* ScRhGe [P4/nmm]: DFT (r2SCAN) Drude plasma frequency 3.12 eV, RMS Fermi velocity 3.89 ×10⁵ m/s, figure of merit ρ_0λ 20.6 ×10⁻¹⁶ Ω m², lowest plasma frequency ω_p 2.77 eV, plasma frequency along the direction where it is highest 3.72 eV, ρ × λ (best axis) 16.2 ×10⁻¹⁶ Ω m²
* tetragonal Ca2Ag4Zn3In [P-4m2]: DFT (r2SCAN) Drude plasma frequency 5.52 eV, RMS Fermi velocity 7.84 ×10⁵ m/s, figure of merit ρ_0λ 13.6 ×10⁻¹⁶ Ω m², lowest plasma frequency ω_p 3.57 eV, plasma frequency along the direction where it is highest 6.27 eV, ρ × λ (best axis) 10.6 ×10⁻¹⁶ Ω m²
* Ca3Pd4Si4 [I-43m]: DFT (r2SCAN) Drude plasma frequency 3.80 eV, RMS Fermi velocity 5.04 ×10⁵ m/s, figure of merit ρ_0λ 18.0 ×10⁻¹⁶ Ω m²
* NbW4 [C2/m]: DFT (r2SCAN) Drude plasma frequency 6.88 eV, RMS Fermi velocity 8.97 ×10⁵ m/s, figure of merit ρ_0λ 9.78 ×10⁻¹⁶ Ω m², lowest plasma frequency ω_p 6.77 eV, plasma frequency along the direction where it is highest 7.05 eV, ρ × λ (best axis) 9.23 ×10⁻¹⁶ Ω m²